Calculated properties

When Rb$_5$CuO$_2$Te [P4/mmm] is calculated with r2SCAN+rVV10, the ΔE$_{hull}$ is 0.0 meV per atom, the cohesive energy (E$_{coh}$) is 3.03 eV atom⁻¹, the density is 3.74 g/cm^3 and the ΔE$_f$ with SOC is -1.201 eV atom⁻¹.
When Cu$_7$Mn$_{11}$O$_{24}$ [C2/m] is calculated with r2SCAN+U, the E$_f$ is -1.6 eV atom⁻¹.
We ran r2SCAN meta-GGA on Ca$_2$YPt [P4mm] and found that its volume per atom is 30 Å³/atom.
When the Al$_{Ge}$ defect in PdGeS$_3$ [C2/m] (in the growth that favours it most) is calculated with r2SCAN+rVV10 with HSE06 band edges, the E$_{form}$ (E$_F$ at midgap) is 0.60 eV.
We ran r2SCAN+rVV10 on the Co$_{Ge}$ defect in α-GeSe [Pnma] (1 in 16) and found that its total spin moment per cell is 3 Bohr magnetons and its maximum local spin moment is 2.358 Bohr magnetons.
We ran DFT (PBEsol) on Ba$_2$Sc$_2$O$_5$ [Pbam] and found that its 50th-percentile optical transition energy is 7.859 eV.
We ran r2SCAN meta-GGA on the 119Sn Mössbauer resonance in CuSnIrS$_4$ [Imma] and found that its isomer shift (IS) at the Sn site relative to CaSnO$_3$ or SnO$_2$ is 1.58 mm/s, its quadrupolar splitting for Sn is 0.51 mm/s, its EFG tensor eigenvalue V$_{zz}$ for Sn is -5.88 ×10²¹ V/m² and its Sn quadrupolar asymmetry parameter η$_Q$ is 0.55.
When TiSi$_2$(010) [Cmcm] on CuAlTe$_2$(110) [I-42d] is calculated with r2SCAN+rVV10, the shortest interatomic distance across the interface is 2.36 Å and the dipole potential step across the interface is -0.95 eV.
We ran HSE06 hybrid DFT on the Mo$_{Y}$ defect in Y$_2$Mo$_4$O$_{15}$ [P2$_1$/c] and found that its (3+/2+) thermodynamic transition level above the valence band edge is 1.49 eV, its (3+/2+) thermodynamic transition level below the conduction band edge is 3.31 eV, its (2+/+) thermodynamic transition level above the valence band edge is 2.16 eV, its (2+/+) thermodynamic transition level below the conduction band edge is 2.64 eV, its (+/0) thermodynamic transition level above the valence band edge is 3.46 eV and its (+/0) thermodynamic transition level below the conduction band edge is 1.34 eV.
In experiments on HgTe (cubic, F-43m), the hole mobility is 350 cm²/(V s) (300 K). When cinnabar-type HgTe (temperature: 300, bands: hse06, carriers: holes, doping: 19) is calculated with AMSET without the carriers' screening of phonons (r2SCAN's bands fitted to HSE06's, with spin-orbit coupling), the μ$_h$ (AMSET, 300 K) is 13 cm²/(V s), the AMSET-calculated p-type mobility at 300 K along the axis with the second-highest mobility is 14 cm²/(V s), the Fröhlich scattering fraction for holes in the impurity-free crystal at 300 K is 94 %, the inverse hole lifetime due to polar phonons in the impurity-free crystal at 300 K is 118.3 per ps, the hole mobility at p = 10¹⁹ cm⁻³ and 300 K (AMSET) is 13 cm²/(V s) and the hole conductivity σ$_p$ from AMSET (10¹⁹ holes/cm³, 300 K) is 21 S/cm.
We ran DFT (PBEsol) on ordered Hf$_{0.25}$Zr$_{0.5}$Ti$_{0.25}$O$_2$ [Cmmm] and found that its E$_f$ is -3.4 eV atom⁻¹.
When Ni3Sb4O6F6 [I-43m] is calculated with HSE06 hybrid DFT, the calculated minimum direct band gap is 4.46 eV and the calculated SOC-corrected band gap is 4.27 eV.
We ran r2SCAN meta-GGA on CsKSiO$_3$ [P-1] and found that its EFG tensor eigenvalue V$_{zz}$ for Cs is 4.79 ×10²¹ V/m², its Cs quadrupolar asymmetry parameter η$_Q$ is 0.52, its magnitude of C$_Q$(Cs) is 0.397 MHz, its highest nuclear quadrupole resonance frequency of cesium is 0.083 MHz, its EFG tensor eigenvalue V$_{zz}$ for K is -1.89 ×10²¹ V/m² and its K quadrupolar asymmetry parameter η$_Q$ is 0.41.
We ran r2SCAN meta-GGA on BaPd2AgIn4 [R-3m] and found that its volume-specific absorption cross-section σ$_{abs}$/V of a small sphere in H₂O (400–700 nm) is 24 μm²/μm³ and its volume-specific absorption cross-section σ$_{abs}$/V of a small sphere in H₂O (700–1350 nm) is 5.0 μm²/μm³.
When Mg$_2$ZnBi$_2$ [Ibam] is calculated with r2SCAN+rVV10, the elastic tensor component C$_{11}$ is 64.7 GPa, the elastic tensor component C$_{12}$ is 24.9 GPa, the elastic tensor component C$_{13}$ is 36.9 GPa, the elastic tensor component C$_{22}$ is 64.8 GPa, the elastic tensor component C$_{23}$ is 46.3 GPa and the elastic tensor component C$_{33}$ is 62.9 GPa.
When Y$_{11}$Ir$_5$O$_{28}$ [P1] is calculated with HSE06 hybrid DFT, the largest sphere-integrated Ir moment magnitude is 0.92 Bohr magnetons and the largest sphere-integrated O moment magnitude is 0.18 Bohr magnetons.
When Tutton salt Rb$_2$Mg(SO$_4$)$_2$·6H$_2$O is calculated with HSE06 hybrid DFT, the calculated minimum direct band gap is 7.05 eV and the calculated SOC-corrected band gap is 7.05 eV.
When Tb6Co2Ga [Immm] is calculated with r2SCAN meta-GGA (remark: metallic, and in good metals electrons carry most of the heat), the B/G ratio is 1.96, the P-wave velocity V$_P$ is 3.27 km/s, the transverse sound velocity is 1.80 km/s, the mean sound speed is 2.01 km/s, the Debye characteristic temperature is 206 K and the amorphous limit of the lattice thermal conductivity is 0.46 W m-1 K-1.
We ran r2SCAN with HSE06 band edges on the Ga$_{Al}$ defect in ordered Ga$_{0.75}$Al$_{0.25}$N [Cm] (in the growth that favours it most) and found that its E$_{form}$ (E$_F$ at midgap) is 0.04 eV.
We ran HSE06 hybrid DFT on Be$_5$Si$_2$N$_6$ [Pmma] and found that its magnetic moment per atom is 0.0 μB per atom.
When C$_{14}$H$_{26}$CoO$_{20}$S$_2$ [P-1] is calculated with HSE06 hybrid DFT, the calculated energy gap is 3.6 eV.
We ran PBEsol+DMFT on the Ga$_{Fe}$ defect in LiLa$_2$FeO$_6$ [R-3] (1 in 4) (remark: not the ground state) and found that its largest screened d-shell local moment in the paramagnetic phase is 2.773 Bohr magnetons and its largest instantaneous d-shell moment m$_{inst}$ is 3.056 Bohr magnetons.
When Y$_6$Co$_4$NiPd [I4/mmm] (+1.2% uniaxial strain along [100]) is calculated with DFT (PBEsol), the frequency of the lowest Γ-point optical mode (negative values denote imaginary frequencies) is 63.20 cm⁻¹.
We ran r2SCAN+rVV10 on Cs$_3$Bi$_2$PuTe$_6$ [C2/m] and found that its ΔE$_{hull}$ is 3 meV per atom, its cohesive energy (E$_{coh}$) is 3.16 eV atom⁻¹, its density is 6.22 g/cm^3 and its ΔE$_f$ with SOC is -0.928 eV atom⁻¹.